Within SevenNet-l3i5 (machine-learned potential), C2NOZr4 [R-3m, no. 166] is found to have a cell volume (hexagonal axes, Z = 3) of 309.4 Å³.

Within PET-OMat-S+D3(BJ) (machine-learned potential), As2Cd2CsRb [P-3m1, no. 164] is found to have a cell volume of 200.1 Å³ and a number of formula units Z of 1.

Within MACE-MPA-0 (machine-learned potential), ZrVNb2 [Imm2] is found to have a unit-cell volume of 146.0 Å³ and a number of formula units Z of 2.

BiNi4Sb3 [P-6m2, no. 187] was studied in r²SCAN, where its unit-cell volume equals 141.3 Å³ and its number of formula units Z equals 1.

Within r²SCAN, Cs3Pt6Sn2Ge4 [Fmmm] is found to have a cell volume of 1675 Å³ and a number of formula units Z of 4.

TiV3C2P2 [P3m1] was studied in WC, where its volume of the unit cell equals 89.39 Å³, its number of formula units Z equals 1 and its volume per atom equals 11.17 Å³.

Within GGA-PBE, LaRhTl2 [Cmcm] is found to have a unit cell volume of 397.9 Å³ and a number of atoms in the cell of 16.

Within rev-vdW-DF2, barium divanadate [C2/m, no. 12] is found to have a conventional cell volume (22 atoms) of 400.7 Å³.

Ac2IrLiO6 [P2_1/c, no. 14] was studied in r²SCAN, where its unit-cell volume (Z = 2) equals 254.8 Å³ and its volume per atom equals 12.74 Å³.

Within rSCAN, Al4NbY [F-43m, no. 216] is found to have a cell volume V (24 atoms) of 427.5 Å³.

Within r2SCAN+rVV10, Ag2GeHgSe2Te2 [C2, no. 5] is found to have a unit cell volume (16 atoms) of 461.3 Å³.

Within GFN1-xTB (tight binding), 3R-niobium disulphide (remark: doubtful: it relaxed to a cell whose proportions differ from the given one's by over 8%) is found to have a cell volume (hexagonal axes, Z = 3) of 143.0 Å³.

Within r²SCAN, Al2As2In2PSb [P1, no. 1] is found to have a unit cell volume of 210.0 Å³ and a number of formula units Z of 1.

Ba2CaBi2 [P-3m1] was studied in HISS, where its conventional cell volume equals 215.8 Å³, its number of atoms in the cell equals 5 and its volume per atom equals 43.15 Å³.

NiPdSn2 [P-3m1, no. 164] was studied in SevenNet-0 (machine-learned potential), where its unit-cell volume (Z = 1) equals 77.04 Å³.

Within r²SCAN, Hg2S3SeZn2 [P3m1, no. 156] is found to have a cell volume of 187.9 Å³ and a number of formula units Z of 1.

antiperovskite NSbSr3 was studied in r²SCAN, where its unit cell volume equals 140.2 Å³, its number of atoms in the cell equals 5 and its volume per atom equals 28.03 Å³.

Within GGA-PBEsol, Al5As3B3Bi5 [R3m, no. 160] is found to have a unit cell volume (hexagonal axes, 48 atoms) of 1164 Å³.

Within r²SCAN, K2LuO8RbV2 [P-3m1, no. 164] is found to have a volume of the conventional unit cell (14 atoms) of 227.6 Å³.

ScCr4C4 [I4/m] was studied in PET-OMat-S (machine-learned potential), where its unit-cell volume equals 184.6 Å³ and its number of formula units Z equals 2.

Within CAM-B3LYP, O3SbY [R3m, no. 160] is found to have a volume of the conventional unit cell (hexagonal axes, Z = 3) of 269.6 Å³.

tsumoite (bismuth monotelluride) was studied in r2SCAN+D4, where its unit cell volume (12 atoms) equals 423.7 Å³ and its volume per atom equals 35.31 Å³.

Within r²SCAN, CaPbSn4 [Immm, no. 71] is found to have a unit cell volume (Z = 2) of 334.8 Å³.

La2Sb4Zn [P-4m2, no. 115] was studied in r2SCAN+rVV10, where its conventional cell volume (Z = 1) equals 198.9 Å³ and its volume per atom equals 28.42 Å³.